Q: What does r2SCAN give for intermetallic Pt2Zn13 (P-1, #2)?
A: The elastic stiffness C45 is 18.1 GPa, the elastic stiffness C46 is -8.8 GPa and the elastic stiffness C56 is 8.2 GPa.

Task: estimate the TM result for PtNi3Se6 (R3).
Answer: E_f -0.3 eV atom⁻¹

Task: estimate the r2SCAN result for AgGdP4O12 (P2_1/c, #14).
Answer: distance between the nearest phosphorus and oxygen atoms 1.48 angstrom, distance between the nearest gadolinium and oxygen atoms 2.34 angstrom and distance between the nearest silver and oxygen atoms 2.46 angstrom

Q: What does r2SCAN+rVV10 give for Cs2KCd2Cl7 (cesium potassium cadmium chloride) (I4/mmm, #139)?
A: The conduction-band effective mass is 0.48 m0.